First-principles data

LaTa3O9 (space group #62), Ti_{Ta}, lattice site 4a (0 0 0), growth environment most favourable for its incorporation; r2SCAN with HSE06 band edges (remark: further charges may be stable); defect formation energy ΔHD,q (q = -1, EF = EV) 2.37 eV; defect formation energy ΔHD,q (q = -2, EF = EV) 6.34 eV
LuTaO4 (space group #88), Ta_{i}, in the growth environment that most promotes this defect; r2SCAN with HSE06 band edges (remark: further charges may be stable; From another starting structure this defect rearranged the whole cell, so a lower form exists, its energies are upper limits, and its levels may be wrong); defect formation energy ΔHD,q (q = +5, EF = EV) -14.28 eV; defect formation energy ΔHD,q (q = +4, EF = EV) -10.52 eV; defect formation energy ΔHD,q (q = +3, EF = EV) -7.09 eV; defect formation energy ΔHD,q (q = +2, EF = EV) -3.18 eV; defect formation energy ΔHD,q (q = 0, EF = EV) 5.46 eV
α-Mg3Bi2 (space group P-3m1), interstitial Bi, in the growth that favours it most; r2SCAN+rVV10 with HSE06 band edges; defect formation energy ΔHD,q (q = 0, EF = EV) 1.73 eV; defect formation energy ΔHD,q (q = -1, EF = EV) 1.73 eV
C18H12Lu2O14 (space group #2), S_{O}, Wyckoff 2i, x = 0.25, y = 0.99, z = 0.61, at equilibrium with the decomposition phases; r2SCAN+rVV10 with HSE06 band edges; defect formation energy ΔHD,q (q = +1, EF = EV) 0.18 eV; defect formation energy ΔHD,q (q = 0, EF = EV) 0.99 eV
monoclinic NaSbS2 (space group C2/c), Na vacancy, in the growth that favours it most; r2SCAN with HSE06 band edges; defect formation energy ΔHD,q (q = +1, EF = EV) 1.34 eV; defect formation energy ΔHD,q (q = 0, EF = EV) 0.68 eV; defect formation energy ΔHD,q (q = -1, EF = EV) 0.69 eV
SrMg3SiN4 (space group #88), V_{Si}, in the growth environment that most promotes this defect; r2SCAN with HSE06 band edges; defect formation energy ΔHD,q (q = +4, EF = EV) 1.71 eV; defect formation energy ΔHD,q (q = +3, EF = EV) 1.95 eV; defect formation energy ΔHD,q (q = +2, EF = EV) 3.07 eV; defect formation energy ΔHD,q (q = +1, EF = EV) 4.65 eV; defect formation energy ΔHD,q (q = -1, EF = EV) 8.09 eV; defect formation energy ΔHD,q (q = -2, EF = EV) 9.96 eV
beta-TeO2 (space group Pbca), S on O's site, site 8c at 0.21 0.08 0.67, in the growth that favours it most; r2SCAN+rVV10 with HSE06 band edges (remark: further charges may be stable); defect formation energy ΔHD,q (q = +4, EF = EV) -1.57 eV; defect formation energy ΔHD,q (q = +1, EF = EV) 1.23 eV; defect formation energy ΔHD,q (q = 0, EF = EV) 1.94 eV
stannite-type Cu2HgSnTe4, V_{Te}, in the growth environment that most promotes this defect; r2SCAN+rVV10 with HSE06 band edges (remark: further charges may be stable); defect formation energy ΔHD,q (q = 0, EF = EV) 1.33 eV
calcium ferrite-type MgAl2O4, Mg_{Al}, Wyckoff 4c, x = 0.06, y = 0.25, z = 0.38, in the chemical potential limit that most favors the defect; r2SCAN with HSE06 band edges (remark: further charges may be stable); defect formation energy ΔHD,q (q = 0, EF = EV) 1.47 eV; defect formation energy ΔHD,q (q = -1, EF = EV) 3.00 eV
Sc2TeO6 (space group P42/mnm), interstitial Sc, in the growth that favours it most; r2SCAN with HSE06 band edges; defect formation energy ΔHD,q (q = +3, EF = EV) -2.25 eV; defect formation energy ΔHD,q (q = 0, EF = EV) 5.77 eV; defect formation energy ΔHD,q (q = -1, EF = EV) 8.19 eV
cristobalite-like GeSe2 (space group #122), Ga_{Ge}, in the growth environment that most promotes this defect; r2SCAN+rVV10 with HSE06 band edges; defect formation energy ΔHD,q (q = +1, EF = EV) 0.84 eV; defect formation energy ΔHD,q (q = 0, EF = EV) 0.85 eV; defect formation energy ΔHD,q (q = -1, EF = EV) 1.26 eV
rhombohedral perovskite LaAlO3, N_{O}, in the growth environment that most promotes this defect; r2SCAN with HSE06 band edges (remark: further charges may be stable); defect formation energy ΔHD,q (q = +3, EF = EV) -1.41 eV; defect formation energy ΔHD,q (q = 0, EF = EV) 2.05 eV; defect formation energy ΔHD,q (q = -1, EF = EV) 4.09 eV
stannite Cu2ZnGeSe4, Sb_{Ge}, in the growth environment that most promotes this defect; r2SCAN with HSE06 band edges; defect formation energy ΔHD,q (q = +1, EF = EV) 0.65 eV; defect formation energy ΔHD,q (q = 0, EF = EV) 1.15 eV; defect formation energy ΔHD,q (q = -1, EF = EV) 2.06 eV
Cd3BeTe4 (space group #121), Te_{Cd}, lattice site 2a (0 0 0), growth environment most favourable for its incorporation; r2SCAN+rVV10 with HSE06 band edges; defect formation energy ΔHD,q (q = +2, EF = EV) 0.81 eV; defect formation energy ΔHD,q (q = +1, EF = EV) 0.82 eV; defect formation energy ΔHD,q (q = 0, EF = EV) 1.24 eV; defect formation energy ΔHD,q (q = -1, EF = EV) 2.59 eV; defect formation energy ΔHD,q (q = -2, EF = EV) 3.97 eV
Ba2MgAs2 (space group #36), Mg_{Ba}, lattice site 4a (0 0.04 0), growth environment most favourable for its incorporation; r2SCAN+rVV10 with HSE06 band edges; defect formation energy ΔHD,q (q = +2, EF = EV) 1.78 eV; defect formation energy ΔHD,q (q = 0, EF = EV) 0.93 eV
Mg3Al14O24 (space group #8), Be_{Al}, lattice site 2a (0.67 0 0.67), growth environment most favourable for its incorporation; r2SCAN with HSE06 band edges (remark: further charges may be stable); defect formation energy ΔHD,q (q = 0, EF = EV) 1.55 eV; defect formation energy ΔHD,q (q = -1, EF = EV) 3.49 eV